Computed values

WMoF6 (R-3), (01-12) slab, top layer a half-occupied layer of F, then 2 F and WMo, from the bulk band edges
functional: HSE06
CBM depth below vacuum: 2.66 eV

PbB2Se4 (I422), (100) surface, 7.4 Å film
functional: LDA
CBM depth below vacuum: 4.23 eV

Cd3HgS2Te2 (P3m1), (11-20) slab, 8.7 Å film
functional: HSE06
CBM depth below vacuum: 3.83 eV

Gd5Y11O24 (P1), (-311) slab, top layer 3 O, then 3 O, 3 O, 3 O and Gd3Y3, from the bulk band edges
functional: HSE06
CBM depth below vacuum: 1.29 eV

zinc-blende BP, (100) slab, top layer a half-occupied layer of P, then B, from the bulk band edges
functional: HSE06
CBM depth below vacuum: 4.36 eV

MgFeCrO4 (Imma), (110) slab, top layer a half-occupied layer of Mg, then 2 O, from the bulk band edges
functional: HSE06
CBM depth below vacuum: 3.22 eV